First-principles data

DFT-r2SCAN gives CaNiCuZn in R3m a density of electronic states at ε$_F$ of 0.48 per eV per atom.
DFT-r2SCAN predicts that KNaNbOF$_5$ in #33 has a high-frequency dielectric constant ε$_∞$ of 2.12, an ionic part of the relative permittivity of 3.45, an index of refraction (n) of 1.46, a birefringence Δn of 0.039, a R (below E$_g$) of 0.035 and a clamped-ion polarisability of 9.23 Å³ per formula unit.
DFT-r2SCAN gives YPdPt2Ga2 in P-3m1 a main component V$_{zz}$ of the EFG tensor at Ga of 9.29 ×10²¹ V/m², a (V$_{xx}$ − V$_{yy}$)/V$_{zz}$ at the Ga site of 0.00, an absolute value of eQV_zz/h at the gallium nucleus of 38.4 MHz and a highest zero-field quadrupole resonance frequency of the Ga nuclei of 19.2 MHz.
r2SCAN+rVV10 gives Sr6Sn2ON in Fm-3m a C$_{abs}$/V of a small sphere in water (400–700 nm) of 7.5 μm²/μm³ and a C$_{abs}$/V of a small sphere in water (700–1350 nm) of 8.0 μm²/μm³.
DFT-r2SCAN gives the (11-20) facet of Rb$_2$NaIrCl$_6$ in #164 (d$_{slab}$ = 10.5 Å) a CBM depth below vacuum of 3.64 eV.
r2SCAN with HSE06 band edges predicts that IrZr in contact with amorphous SiO$_2$ (remark: a learned potential made the glass; doubtful) has a barrier height Φ$_{Bp}$ of 5.651 eV.
DFT-PBEsol gives V$_4$Ni in #12 (+1.5% (001) biaxial strain) (remark: without LO-TO splitting) a highest phonon wavenumber at q = 0 (without LO–TO splitting) of 293 1/cm.
DFT-HSE06 gives rhombohedral Al$_4$C$_3$ in #166 (+1.5% (11-20) biaxial strain) a calculated E$_g$ (direct) of 2.825 eV.
DFT-HSE06 gives N on O's site next to Si on Hf's site in HfSiO4 in I41/amd (remark: shallow levels aren't counted) a q$_{min}$ (most negative stable charge) of -3 e.
r2SCAN+U gives BiCuCr2O8 in I-4m2 a bismuth 6s occupation number per atom of 1.7, an occupied Bi 6s band centre relative to the VBM of -8.55 eV, a bismuth 6p occupation number per atom of 1.0, an occupied Bi 6p band centre relative to the VBM of -5.61 eV, a copper 3d occupation number per atom of 9.8 and an occupied Cu 3d band centre relative to the VBM of -0.45 eV.
r2SCAN with HSE06 band edges gives Lu3Si5 on Ga2AsP(001) (remark: this method failed a lab check: a barrier's change between two contacts on one III–V crystal; this method failed a lab check: a barrier's change between two nitrides or other such compounds on Si or Ge) a barrier height Φ$_{Bn}$ of 1.07 eV and a barrier height Φ$_{Bp}$ of 0.74 eV.
DFT-HSE06 gives MgAu2(SO4)4 in Fdd2 a calculated electronic band gap of 3.72 eV.
DFT-PBEsol gives Li2HgSnSSe3 in Cm, monoclinic a density of 5.051 g/cm^3, an a of 8.217 Å, a b lattice parameter of 8.310 Å, a c of 7.098 Å, an angle β between the conventional lattice vectors a and c of 125.2 deg and an average of the 4 shortest interatomic distances from the Li site of 2.480 Å.
DFT-r2SCAN predicts that TiPdCd in #129 has a main component V$_{zz}$ of the EFG tensor at Ti of 2.71 ×10²¹ V/m², a (V$_{xx}$ − V$_{yy}$)/V$_{zz}$ at the Ti site of 0.00, an absolute value of eQV_zz/h at the titanium nucleus of 16.2 MHz, a highest zero-field quadrupole resonance frequency of the Ti nuclei of 3.47 MHz, a main component V$_{zz}$ of the EFG tensor at Pd of -6.26 ×10²¹ V/m² and a (V$_{xx}$ − V$_{yy}$)/V$_{zz}$ at the Pd site of 0.00.
DFT-r2SCAN predicts that HfZr$_6$Zn$_5$ in #71 has an average Hf Bader charge of 0.09 e, an average Zr Bader charge of 0.90 e and an average Zn Bader charge of -1.10 e.
DFT-HSE06 gives NaCaSiO$_3$(OH) in #4 a calculated minimum vertical gap between the valence and conduction bands of 6.29 eV.
TPSS gives As substituting for S in MgAg2TiS4 in I-4 (1 in 16) a calculated widest band gap in the vicinity of the Fermi level of 0.822 eV and a calculated gap between the highest occupied and lowest unoccupied levels of 0.210 eV.
r2SCAN+rVV10 predicts that Rb$_2$LiCaCl$_5$ in #36 has a conduction-band density-of-states effective mass of 1.6 m_0, a N$_c$ at 300 K of 5.3e+19 cm⁻³, an energy distance from the lowest conduction band to the next of 0.05 eV, a m$_h$* of 6.1 m_0, a m$_{dh}$* of 7.6 m_0 and a N$_V$ (300 K) of 5.3e+20 cm⁻³.
r2SCAN + SOC predicts that Cs$_2$TeS$_4$ in #12 has a spin splitting of the valence band of 0.00 meV, a spin-splitting parameter α of the valence band of 0.00 eV Å, a spin splitting Δ$_{CB}$ of 0.00 meV and a k-linear conduction-band spin-splitting coefficient of 0.00 eV Å.
r2SCAN+rVV10 gives CaMg$_2$Bi$_2$ in #164 a density of 5.68 g/cm^3, an energy relative to competing phases of -94 meV/atom and an E$_{coh}$ of 2.88 eV per atom. Experiment gives it a density of 5.8 g/cm³ (Al2CaSi2 type, direct density measurement).
r2SCAN with HSE06 band edges gives a H interstitial defect ($\mathrm{H_{i}}$) in AlN in #136 (in the growth limit that most favours this defect) an energy of defect formation with the Fermi level at the gap centre of 2.15 eV.
DFT-r2SCAN predicts that CaLa$_2$Pt$_4$Ge$_3$ in #115 has a calculated energy gap including spin-orbit interaction of 0.00 eV.
DFT-r2SCAN predicts that Fe$_2$HfSn in #225 has an average Fe Bader charge of -0.47 e, an average Hf Bader charge of 1.25 e and an average Sn Bader charge of -0.30 e.
DFT-r2SCAN predicts that Sc$_2$Ir in #227 has a DOS at the Fermi level (SOC included) of 1.15 per eV per atom and a binding energy per atom relative to free atoms (SOC included) of 5.59 eV per atom.